r2SCAN and r2SCAN+rVV10 predicts that tetragonal MgInAlTe4 [No. 82] (remark: signs depend on the cell's orientation) has an ionic Pockels tensor component r63^ion of -0.99 pm/V, an ionic Pockels tensor component r41^ion of -0.07 pm/V, an ionic Pockels tensor component r13^ion of -0.05 pm/V and an ionic Pockels tensor component r51^ion of -0.08 pm/V. DFT (r2SCAN) gives Cu2GaAlSe4 [I-4] (remark: signs depend on the cell's orientation) an ionic Pockels tensor component r41^ion of 0.63 pm/V, an ionic Pockels tensor component r63^ion of 0.54 pm/V, an ionic Pockels tensor component r13^ion of -0.08 pm/V and an ionic Pockels tensor component r51^ion of -0.09 pm/V. r2SCAN and r2SCAN+rVV10 predicts that chalcopyrite lithium indium ditelluride (remark: signs depend on the cell's orientation) has an ionic Pockels tensor component r63^ion of -1.38 pm/V and an ionic Pockels tensor component r41^ion of -0.41 pm/V. DFT (r2SCAN) gives tetragonal Hf3TiO8 [No. 121] (remark: signs depend on the cell's orientation) an ionic Pockels tensor component r41^ion of -1.40 pm/V and an ionic Pockels tensor component r63^ion of 0.39 pm/V.